Computed values

Task: estimate the r2SCAN+rVV10 result for C18H24Au2Cl2N8P2 (P-1).
Answer: Pugh ratio (K/G) 3.72, longitudinal sound velocity 2.64 km s⁻¹, transverse sound velocity 1.18 km s⁻¹, average sound velocity 1.33 km s⁻¹, Debye temperature (ΘD) 178 K and minimal lattice thermal conductivity (k_min) 0.57 W m-1 K-1